r2SCAN run on TbAl4 in Imma finished: g(E_F) = 0.25 per eV per atom